Simulation summary

We ran r²SCAN on low-temperature phase MnBi (P63/mmc) and found that its heat capacity Cv at 50 K is 25.0 J/(mol K), its heat capacity Cv at 100 K is 39.8 J/(mol K), its heat capacity Cv at 200 K is 47.0 J/(mol K), its heat capacity Cv at 298 K is 48.6 J/(mol K), its heat capacity Cv at 600 K is 49.6 J/(mol K) and its heat capacity Cv at 1000 K is 49.8 J/(mol K).

We ran r²SCAN on AgCuMgF₆ (P3̄1c, no. 163) and found that its heat capacity Cv at 50 K is 38.7 J/(mol K), its heat capacity Cv at 100 K is 92.7 J/(mol K), its heat capacity Cv at 200 K is 162.9 J/(mol K), its heat capacity Cv at 298 K is 191.7 J/(mol K), its heat capacity Cv at 600 K is 215.1 J/(mol K) and its heat capacity Cv at 1000 K is 221.4 J/(mol K).